Calculated properties

Calculations on a (210) slab of pyrite-type GeN2 (half a layer of N termination above half a layer of Ge, half a layer of N and N) with r2SCAN yield a work function Φ of 4.95 eV.
With r2SCAN+rVV10, we obtain for CH8BeF4LiNO in P21/c, no. 14 an average on-site harmonic force constant for fluorine of 138 N/m.
Calculations on Cs2RbIrCl6 in Fm-3m, no. 225 with vdW-DF3-opt2 yield an E_form of -1.61 eV per atom.
With r2SCAN with HSE06 band edges, we obtain for F on O's site in Ba4SrO5 in I4/m (site 2b at 0 0 0.5, in the growth that favours it most) (remark: further charges may be stable) a ΔE_f(q = +1) with the Fermi energy at the VBM of -3.04 eV.
Calculations on TlErS2(0001) (R-3m)/PbTiO3(100) (P4mm) with r2SCAN+rVV10 yield a work of separation of 0.272 J/m^2, a minimum distance across the interface d_min of 2.95 Å and a dipole-induced potential shift at the interface of -0.384 eV.
With the study of doping limits (r2SCAN+rVV10, against HSE06's band edges), we obtain for HgZnSeS in R3m, no. 160 an E_C − E_F at the n-type doping limit of -0.34 eV, a VBM-referenced Fermi energy at the hole-doping limit of -0.18 eV and a larger of the doping-limit offsets E_C − E_lim(n) and E_lim(p) − E_V of -0.18 eV.
With r2SCAN, we obtain for Ba2SrSi6 in P6/mmm, no. 191 a visible transmittance T_vis at a film thickness of 10 nm of 67 %, a spectral extent of optical hyperbolicity of 0.02 eV and an avg. Im ε_inter for λ from 800 to 2500 nm of 26.
Calculations on K3InC12O12F18 in P-3, no. 147 with r2SCAN yield a shear modulus of 5.0 GPa, a modulus of elasticity in tension of 12.9 GPa, a Poisson's ratio ν of 0.29, a calculated density of 2.32 g/cm^3, a modulus of hydrostatic compression of 10.4 GPa and an elastic anisotropy (universal index) of 3.6.